Simulation summary

r²SCAN predicts that Cd6SSe2Te3 (space group Pmm2) has a cell volume of 375.5 Å³ and a number of formula units Z of 1.
vdW-DF2 gives trigonal Ga₆N₂P₃As (space group P3m1) a cell volume of 234.7 Å³ and a number of atoms in the cell of 12.
r²SCAN predicts that Dy4HgS2 (space group Cmcm) has a cell volume of 684.0 Å³ and a number of formula units Z of 4.
PET-MAD-S 1.6 (machine-learned potential) predicts that rhombohedral In₂Ga₃P₄Sb (space group R3m) has a cell volume (hexagonal axes) of 722.8 Å³ and a number of formula units Z of 3.
PBEsol gives triclinic Ag₄Zn₄Al₃GaTe₁₂ (space group P1) a cell volume of 702.2 Å³ and a number of atoms in the cell of 24.
r²SCAN predicts that orthorhombic BaYScTe₄ (space group Pnma) has a cell volume of 957.6 Å³ and a number of formula units Z of 4.
PET-OMat-S (machine-learned potential) predicts that tetragonal Ru₄CoNi₃Al₈ (space group I4/mmm) has a cell volume of 408.1 Å³, a number of formula units Z of 2 and a volume per atom of 12.75 Å³.
r2SCAN+rVV10 gives LuYBr3Cl3 (space group R3) a cell volume (hexagonal axes) of 750.5 Å³ and a number of formula units Z of 3.
rev-vdW-DF2 gives cubic PdGa (space group Pm3̄m) a cell volume (Z = 1) of 30.00 Å³ and a volume per atom of 15.00 Å³.
CHGNet 0.3.0 (machine-learned potential) predicts that tetragonal V₂CB (space group P4/mmm) has a cell volume of 37.60 Å³ and a number of formula units Z of 1.
HSE06+D3(BJ) gives Te4O4Se3S (space group Cm) a cell volume of 449.0 Å³ and a number of formula units Z of 2.
r²SCAN gives Fe5Co2Rh (space group I4/mmm) a cell volume (Z = 2) of 192.3 Å³.